Calculated properties

Q: What does r²SCAN+rVV10 and r²SCAN give for YAgTe₂ (P4̄2₁m)?
A: The maximum TSM electromechanical coupling k² is 2.1 %, the maximum effective transverse piezoelectric stress constant of a clamped thin film is 0.55 C/m² and the maximum harvesting FOM (e31,f)²/(ε_0ε_r) is 2.1 GPa.

Task: estimate the r²SCAN+rVV10 result for Sr₃SbAs₂ (P6̄2m).
Answer: K0 41 GPa